Simulation summary

| Crystal | Symmetry | Case | Functional | Remark | Result | expt. |
|---|---|---|---|---|---|---|
| Ho4SnSe3 | I4/mmm, tetragonal | - | r2SCAN+rVV10 | - | cell volume per atom 24.6 Å3/atom | - |
| Hf5Te4 | I4/m, tetragonal | - | r2SCAN | - | frequency-pressure slope of the highest phonon mode 3.3 cm-1/GPa; mode Grüneisen parameter of the highest-frequency phonon 1.54; lowest mode Grüneisen parameter γi, excluding modes below 50 cm-1 0.4; B 83 GPa | - |
| La4IrSeS2 | P2/m, monoclinic | under uniaxial strain of -2.4% in the [001] direction | PBEsol | - | cell volume per atom 25.5 Å3/atom | - |
| YPt5 | P6/mmm, hexagonal | - | r2SCAN | - | ε′(633 nm) -7.4; imaginary permittivity ε″ at 633 nm 23 | - |
| L12 TiRh3 | - | - | r2SCAN+rVV10 | - | formation energy -0.67 eV atom⁻¹ | - |
| BaCu2O2 | I4_1/amd, tetragonal | applied [001]–[100] shear of +6.75% | PBEsol | - | energy difference ΔE with respect to the unstrained lattice 3.947 meV per atom; σ_shear 1.196 GPa | - |
| monoclinic HfO2 | P21/c | Zr on Hf's site next to a vacancy of Hf | r2SCAN | Zr_Hf–v_Hf(-4) may not be converged | lowest energy found relative to the nearest-neighbour configuration for defects 4.54 Å apart in charge state -4 0.15 eV | - |
| CaSn3(P2O7)2 | P2_1/c, monoclinic | - | r2SCAN | - | Vzz at the Ca nucleus -4.55 ×10²¹ V/m²; Ca quadrupolar asymmetry parameter ηQ 0.57; absolute value of eQV_zz/h at the calcium nucleus 4.49 MHz; frequency of the uppermost Ca NQR line 0.930 MHz | - |
| CaLa3Pd12 | P4/mmm | - | r2SCAN | - | imaginary part of the interband dielectric function at 3 eV 17; imaginary part of the interband dielectric function at 5 eV 11 | - |
| Ca4MgAu5 | P4/mmm, tetragonal | - | r2SCAN | - | ωp 6.21 eV; square root of the mean-square Fermi velocity 7.39 ×10⁵ m/s; ρλ 10.7 ×10⁻¹⁶ Ω m²; minimum unscreened plasma frequency 6.12 eV; plasma frequency along the direction where it is highest 6.26 eV; ρλ product along the best axis 10.6 ×10⁻¹⁶ Ω m² | - |
| HfZr2Ni2Pd2As4 | Pm, monoclinic | - | r2SCAN | - | worst-axis ρ0λ 208 ×10⁻¹⁶ Ω m² | - |
| InAsTe3 | P21/m | at 300 K | r2SCAN+rVV10 | - | a-axis phonon thermal conductivity κph 1.2 W m-1 K-1; b-direction phonon thermal conductivity kph 1.6 W m-1 K-1; LTC along the c-axis 0.48 W m-1 K-1 | - |
| BaScV2O8 | P-3m1, trigonal | - | r2SCAN | - | L* (CIELAB colour) 38; a* coordinate in CIELAB color space -4; color parameter b* 0.00; CIELAB chroma 4 | - |
| Ca2Ag3F8 | C2/m, monoclinic | - | r2SCAN | - | Ag–F nearest-neighbor distance 2.17 angstrom; Ca–F nearest-neighbor distance 2.28 angstrom | - |
| Co2GeO4 (cobalt orthogermanate) | R-3m, rhombohedral | - | r2SCAN+U | - | bulk modulus K 196 GPa | Co2GeO4 (Fd-3m): bulk modulus 192 GPa |
| Y3MgCo2 | P4/mmm | - | r2SCAN | - | DOS(EF) 0.44 per eV per atom | - |